DFT results

Sc2V2O7 [P-1] / r²SCAN+U / elastic constant C24: 10.2 GPa / elastic constant C25: 7.7 GPa / elastic constant C26: 1.5 GPa / elastic constant C34: 1.6 GPa / elastic constant C35: -25.2 GPa / elastic constant C36: -9.4 GPa
TiFePd2 [P4/mmm] / r2SCAN meta-GGA / elastic constant C11: 236 GPa / elastic constant C12: 153 GPa / elastic constant C13: 123 GPa / elastic constant C33: 281 GPa / elastic constant C44: 104 GPa / elastic constant C66: 137 GPa